formula & symmetry & functional & result \\
\hline
Al$_4$Sc$_5$ & P6$_3$/mcm & r2SCAN & mean Bader charge (Sc) 1.29 e; mean Bader charge (Al) -1.61 e \\
InMn$_4$GeC$_2$ & P$\bar{6}$m2 & r2SCAN & mean Bader charge (Mn) 0.87 e; mean Bader charge (In) -0.20 e; mean Bader charge (Ge) -0.45 e; mean Bader charge (C) -1.41 e \\
W$_5$Ta & Cmmm & r2SCAN & mean Bader charge (Ta) 0.81 e; mean Bader charge (W) -0.16 e \\
C$_{16}$H$_{14}$N$_2$O$_4$ & P$\bar{1}$ & r2SCAN+rVV10 & mean Bader charge (C) 0.33 e; mean Bader charge (H) 0.17 e; mean Bader charge (O) -1.25 e; mean Bader charge (N) -1.34 e \\
PdAmI$_4$O$_{12}$ & P1 & r2SCAN & mean Bader charge (Pd) 0.75 e; mean Bader charge (Am) 2.17 e; mean Bader charge (I) 2.66 e; mean Bader charge (O) -1.13 e \\
WTe$_3$O$_{12}$ & P2 & r2SCAN & mean Bader charge (W) 3.15 e; mean Bader charge (Te) 3.45 e; mean Bader charge (O) -1.13 e \\
HgSr$_2$Li$_3$Sb$_4$ & P$\bar{4}$m2 & r2SCAN+rVV10 & mean Bader charge (Li) 0.85 e; mean Bader charge (Sr) 1.43 e; mean Bader charge (Hg) -0.36 e; mean Bader charge (Sb) -1.27 e \\
RbYS2 & R-3m & r2SCAN+rVV10 & mean Bader charge (Rb) 0.80 e; mean Bader charge (Y) 2.04 e; mean Bader charge (S) -1.42 e \\
SnTaHf & I4/mmm & r2SCAN & mean Bader charge (Hf) 1.30 e; mean Bader charge (Ta) 0.19 e; mean Bader charge (Sn) -1.49 e \\
Ba4Au2N & P21/m & r2SCAN & mean Bader charge (Ba) 1.15 e; mean Bader charge (Au) -1.39 e; mean Bader charge (N) -1.79 e \\
Pt$_2$V$_5$Ti & P$\bar{4}$m2 & r2SCAN & mean Bader charge (Ti) 1.21 e; mean Bader charge (V) 0.71 e; mean Bader charge (Pt) -2.38 e \\
BiICl$_2$ & C2/m & r2SCAN+rVV10 & mean Bader charge (Bi) 1.56 e; mean Bader charge (I) -0.36 e; mean Bader charge (Cl) -0.60 e \\